Simulation summary

Calculations on Ba3Ca2Mg7 intermetallic (R-3m, rhombohedral) with r2SCAN (remark: metallic, and in good metals electrons carry most of the heat) yield a B/G of 1.98, a vl of 3.77 km/s, a vt of 2.07 km/s, an average sound velocity of 2.31 km/s, a Debye temperature of 209 K and a κL,min of 0.41 W m⁻¹ K⁻¹.
With r2SCAN, we obtain for Co2Pd2Pt5 intermetallic (P-1, triclinic) (remark: metallic, and in good metals electrons carry most of the heat) a B/G of 2.78, a vl of 4.38 km/s, a vt of 2.16 km/s, an average sound velocity of 2.43 km/s, a Debye temperature of 296 K and a κL,min of 0.82 W m⁻¹ K⁻¹.
With r2SCAN+U, we obtain for Ca2MnHfO6 (P21/c) a B/G of 1.74, a vl of 7.42 km/s, a vt of 4.23 km/s, an average sound velocity of 4.70 km/s, a Debye temperature of 621 K and a κL,min of 1.7 W m⁻¹ K⁻¹.
With r2SCAN, we obtain for ZrPd6Ga (P4/mmm) (remark: metallic, and in good metals electrons carry most of the heat) a B/G of 2.61, a vl of 5.00 km/s, a vt of 2.52 km/s, an average sound velocity of 2.82 km/s, a Debye temperature of 338 K and a κL,min of 0.90 W m⁻¹ K⁻¹.
Calculations on La2Zn2In intermetallic (P4/mbm, tetragonal) with r2SCAN (remark: metallic, and in good metals electrons carry most of the heat) yield a B/G of 2.07, a vl of 3.57 km/s, a vt of 1.94 km/s, an average sound velocity of 2.16 km/s, a Debye temperature of 218 K and a κL,min of 0.48 W m⁻¹ K⁻¹.
Calculations on VS3O9 (Cc, monoclinic) with r2SCAN+U yield a B/G of 2.64, a vl of 4.23 km/s, a vt of 2.12 km/s, an average sound velocity of 2.38 km/s, a Debye temperature of 295 K and a κL,min of 0.82 W m⁻¹ K⁻¹.
With r2SCAN, we obtain for the magnesium palladium arsenide Mg2Pd5As2 (P4/mmm, tetragonal) (remark: metallic, and in good metals electrons carry most of the heat) a B/G of 9.10, a vl of 3.98 km/s, a vt of 1.23 km/s, an average sound velocity of 1.40 km/s, a Debye temperature of 164 K and a κL,min of 0.55 W m⁻¹ K⁻¹.
With r2SCAN, we obtain for the yttrium bismuth scandium oxide YBi2ScO6 (R3, rhombohedral) a B/G of 2.20, a vl of 3.81 km/s, a vt of 2.03 km/s, an average sound velocity of 2.27 km/s, a Debye temperature of 274 K and a κL,min of 0.72 W m⁻¹ K⁻¹.
Calculations on V2RuPt intermetallic (C2/m, monoclinic) with r2SCAN (remark: metallic, and in good metals electrons carry most of the heat) yield a B/G of 2.28, a vl of 5.62 km/s, a vt of 2.96 km/s, an average sound velocity of 3.30 km/s, a Debye temperature of 411 K and a κL,min of 1.1 W m⁻¹ K⁻¹.
With r2SCAN, we obtain for Pd4Pt5Zn4 intermetallic (I4/m, tetragonal) (remark: metallic, and in good metals electrons carry most of the heat) a B/G of 3.42, a vl of 4.34 km/s, a vt of 1.99 km/s, an average sound velocity of 2.24 km/s, a Debye temperature of 273 K and a κL,min of 0.78 W m⁻¹ K⁻¹.
Calculations on CrRu5Al4 intermetallic (P4/mmm, tetragonal) with r2SCAN (remark: metallic, and in good metals electrons carry most of the heat) yield a B/G of 1.80, a vl of 6.84 km/s, a vt of 3.86 km/s, an average sound velocity of 4.30 km/s, a Debye temperature of 541 K and a κL,min of 1.5 W m⁻¹ K⁻¹.
Calculations on the cesium lead oxide Cs4PbO4 (P21/c, monoclinic) with r2SCAN+rVV10 yield a B/G of 3.03, a vl of 2.59 km/s, a vt of 1.24 km/s, an average sound velocity of 1.39 km/s, a Debye temperature of 140 K and a κL,min of 0.32 W m⁻¹ K⁻¹.
With r2SCAN, we obtain for Ca6MgZn intermetallic (I4/mmm, tetragonal) (remark: metallic, and in good metals electrons carry most of the heat) a B/G of 1.56, a vl of 4.58 km/s, a vt of 2.69 km/s, an average sound velocity of 2.98 km/s, a Debye temperature of 271 K and a κL,min of 0.51 W m⁻¹ K⁻¹.
With r2SCAN, we obtain for Pd2Pt4Au intermetallic (C2/m, monoclinic) (remark: metallic, and in good metals electrons carry most of the heat) a B/G of 4.59, a vl of 4.00 km/s, a vt of 1.65 km/s, an average sound velocity of 1.86 km/s, a Debye temperature of 223 K and a κL,min of 0.65 W m⁻¹ K⁻¹.
With r2SCAN+rVV10, we obtain for the manganese chromium telluride Mn4CrTe8 (C2/m, monoclinic) (remark: metallic, and in good metals electrons carry most of the heat) a B/G of 1.91, a vl of 3.42 km/s, a vt of 1.90 km/s, an average sound velocity of 2.12 km/s, a Debye temperature of 214 K and a κL,min of 0.46 W m⁻¹ K⁻¹.
Calculations on Y4InTe3 (Cmmm) with r2SCAN+rVV10 (remark: metallic, and in good metals electrons carry most of the heat) yield a B/G of 1.86, a vl of 4.13 km/s, a vt of 2.31 km/s, an average sound velocity of 2.57 km/s, a Debye temperature of 248 K and a κL,min of 0.51 W m⁻¹ K⁻¹.